{"formula": "Ir2Ni", "sg": "Fmmm", "xc": "PBEsol+DMFT", "γ [mJ/(mol K²)]": 8.445}
{"formula": "BaVO₂H", "sg": "P4/mmm", "xc": "PBEsol+DMFT", "γ [mJ/(mol K²)]": 28.585}
{"formula": "Ba2Pd", "sg": "Pnnm", "xc": "r2SCAN meta-GGA", "convex hull distance ΔE_hull [meV/atom]": 0.0, "E_coh per atom [eV/atom]": 3.18, "D(EF) [per eV per atom]": 0.33, "Sommerfeld parameter γ from the bare DOS at EF [mJ/(mol K²)]": 2.37, "ρ_calc [g/cm^3]": 4.69}
{"formula": "ZrOsCoGa", "sg": "F4̄3m", "xc": "PBEsol+DMFT", "γ [mJ/(mol K²)]": 1.772}
{"formula": "VCoAs", "sg": "P2₁/m", "xc": "r2SCAN meta-GGA", "convex hull distance ΔE_hull [meV/atom]": 19, "E_coh per atom [eV/atom]": 4.51, "D(EF) [per eV per atom]": 0.15, "Sommerfeld parameter γ from the bare DOS at EF [mJ/(mol K²)]": 1.02, "ρ_calc [g/cm^3]": 7.94}
{"formula": "beta-NiC₂O₄", "xc": "r2SCAN+U, quasi-harmonic to first order, at constant pressure, with the electrons' part, if any", "CP (r²SCAN+U, T = 300 K) [J/(mol K)]": 104.3}
{"formula": "Au₆InO₈Cl", "sg": "Fm3̄m", "xc": "r2SCAN meta-GGA", "convex hull distance ΔE_hull [meV/atom]": 91, "E_coh per atom [eV/atom]": 3.29, "D(EF) [per eV per atom]": 0.43, "Sommerfeld parameter γ from the bare DOS at EF [mJ/(mol K²)]": 16.3, "ρ_calc [g/cm^3]": 10, "formation energy per atom including spin-orbit coupling [eV/atom]": -0.373}
{"formula": "FeB-type MnB", "sg": "Pnma", "xc": "r2SCAN, quasi-harmonic to first order, at constant pressure, with the electrons' part, if any", "r2SCAN isobaric heat capacity at 300 K [J/(mol K)]": 35.6, "lab value": "heat capacity 35.8 J/(mol K) (orthorhombic, 298.15 K)"}
{"formula": "Sc2Hf4C3S3", "sg": "C2/c", "xc": "r2SCAN meta-GGA", "convex hull distance ΔE_hull [meV/atom]": 42, "E_coh per atom [eV/atom]": 6.96, "D(EF) [per eV per atom]": 0.36, "Sommerfeld parameter γ from the bare DOS at EF [mJ/(mol K²)]": 10.2, "ρ_calc [g/cm^3]": 8.65, "formation energy per atom including spin-orbit coupling [eV/atom]": -1.525}
{"formula": "Sc₆ZrAl", "sg": "Cmmm", "xc": "r2SCAN meta-GGA", "convex hull distance ΔE_hull [meV/atom]": 102, "E_coh per atom [eV/atom]": 4.23, "D(EF) [per eV per atom]": 1.00, "Sommerfeld parameter γ from the bare DOS at EF [mJ/(mol K²)]": 18.80, "ρ_calc [g/cm^3]": 3.46}
{"formula": "InPd₄Bi₃", "sg": "Imm2", "xc": "PBEsol+DMFT", "γ [mJ/(mol K²)]": 8.144}
{"formula": "TiVMo₃", "sg": "Cmcm", "xc": "r2SCAN meta-GGA", "convex hull distance ΔE_hull [meV/atom]": 35, "E_coh per atom [eV/atom]": 5.36, "D(EF) [per eV per atom]": 0.90, "Sommerfeld parameter γ from the bare DOS at EF [mJ/(mol K²)]": 10.60, "ρ_calc [g/cm^3]": 8.50}
{"formula": "BaSrAg₂S₂F₂", "sg": "P4mm", "xc": "r2SCAN meta-GGA", "entropy of lattice vibrations at 50 K [J/(mol K)]": 45.6, "entropy of lattice vibrations at 100 K [J/(mol K)]": 116.0, "entropy of lattice vibrations at 200 K [J/(mol K)]": 224.8, "entropy of lattice vibrations at 298 K [J/(mol K)]": 297.6, "entropy of lattice vibrations at 600 K [J/(mol K)]": 432.8, "entropy of lattice vibrations at 1000 K [J/(mol K)]": 533.6}
{"formula": "RhOSe", "sg": "Pnma", "xc": "PET-MAD, harmonic, at constant volume, on a structure that the potential relaxed and DFT didn't", "constant-volume heat capacity CV at 298 K (MLIP, harmonic approximation) [J/(mol K)]": 63.3}
{"formula": "CoRh₃Se₈", "sg": "R3̄m", "xc": "PBEsol+DMFT", "γ [mJ/(mol K²)]": 16.20}
{"formula": "Ca₃AgBi₃", "sg": "C2/m", "xc": "r2SCAN+rVV10", "convex hull distance ΔE_hull [meV/atom]": 71, "E_coh per atom [eV/atom]": 3.24, "D(EF) [per eV per atom]": 0.09, "Sommerfeld parameter γ from the bare DOS at EF [mJ/(mol K²)]": 1.47, "ρ_calc [g/cm^3]": 6.85, "formation energy per atom including spin-orbit coupling [eV/atom]": -0.725}